First-principles data

At the r2SCAN level, the (110) surface of TbMgSn (space group I4/mmm) (ending in half a plane of Mg over TbSn) shows a surface energy per unit area of 1.01 J m-2.
At the r2SCAN+D3(BJ) level, the (110) facet of MgYPd₂ (space group P4/mmm, no. 123) (d_slab = 4.8 Å) shows a surface energy per unit area of 1.30 J m-2.
At the PBEsol level, the (110) facet of SrGeF₆ (strontium hexafluorogermanate) (space group Fm3̄m, no. 225) (d_slab = 5.9 Å) shows a surface energy per unit area of 0.47 J m-2.
According to r2SCAN, the (100) surface of LaYS3 (space group P21/m) (15.6 Å film) has a surface energy per unit area of 0.59 J m-2.